First-principles data

formula  space group  functional  remark  result
zinc-blende InAs  F-43m  r2SCAN+rVV10  -  conventional cell volume 224.9 Å³; number of formula units Z 4; volume per atom 28.11 Å³
ZnWO4  P2/c  DFT-PBEsol  -  conventional cell volume 131.0 Å³; number of atoms in the cell 12
sodium nickel chloride (Na2NiCl5)  P21/m  r2SCAN+U+rVV10  -  conventional cell volume (16 atoms) 389.9 Å³
barium silver gallium selenide (Ba7AgGa5Se15)  P31c  r2SCAN+rVV10  -  conventional cell volume 1625 Å³; number of formula units Z 2; volume per atom 29.02 Å³
cesium thallium chloride (Cs3TlCl6)  F-43m  DFT-r2SCAN  -  conventional cell volume 2983 Å³; number of atoms in the cell 80
TiCu2Al intermetallic  Fm-3m  mBEEF  -  conventional cell volume (16 atoms) 212.4 Å³; volume per atom 13.28 Å³
Cs2PtF4  P4/mmm  r2SCAN+rVV10  -  conventional cell volume 165.4 Å³; number of formula units Z 1
bct In  -  DFT-r2SCAN  -  conventional cell volume (2 atoms) 52.55 Å³
KAlSnPbO6  R3  DFT-r2SCAN  -  conventional cell volume (hexagonal axes, 30 atoms) 381.4 Å³
iron gallium nitride (FeGa35N36)  P3m1  DFT-r2SCAN  -  conventional cell volume 819.4 Å³; number of formula units Z 1
strontium zinc oxide (SrZn3O4)  P3121  DFT-r2SCAN  -  conventional cell volume (Z = 3) 314.9 Å³
InGaTe2  C2/c  r2SCAN+rVV10  -  conventional cell volume 1059 Å³; number of formula units Z 8
Ti2NbCN2  P-3m1  DFT-r2SCAN  -  conventional cell volume (12 atoms) 120.8 Å³
TiW2S2Se4  P3m1  rev-vdW-DF2  -  conventional cell volume 184.9 Å³; number of formula units Z 1; volume per atom 20.54 Å³
zinc-blende CdS  F-43m  r2SCAN+rVV10  -  conventional cell volume (Z = 4) 200.3 Å³; volume per atom 25.04 Å³
molybdenum sulfide (Mo2S3)  P21/m  revPBE+D3  -  conventional cell volume 155.1 Å³; number of atoms in the cell 10
magnesium oxide (MgO)  P3m1  PET-MAD-S 1.6 (machine-learned potential)  -  conventional cell volume 142.4 Å³; number of formula units Z 6
manganese zinc oxide (Mn3ZnO4)  P-43m  DFT-PBEsol  not the ground state  conventional cell volume 102.2 Å³; number of atoms in the cell 8
cadmium copper silicide (Cd2Cu3Si)  P63/mmc  DFT-r2SCAN  -  conventional cell volume (Z = 2) 175.3 Å³; volume per atom 14.61 Å³
zinc-blende GaN  F-43m  MACE-MPA-0 (machine-learned potential)  -  conventional cell volume 93.44 Å³; number of atoms in the cell 8
Sn2GeBr6  C2/m  r2SCAN+rVV10  -  conventional cell volume (18 atoms) 529.4 Å³
potassium iridium selenide (KIrSe2)  P63/mmc  DFT-PBE  -  conventional cell volume 188.3 Å³; number of formula units Z 2; volume per atom 23.54 Å³
Ni2CuZn  Fm-3m  PET-OMat-S (machine-learned potential)  -  conventional cell volume (Z = 4) 185.5 Å³; volume per atom 11.59 Å³
In4Ga4SSe7  P3m1  r2SCAN+D3(BJ)  -  conventional cell volume 425.2 Å³; number of formula units Z 1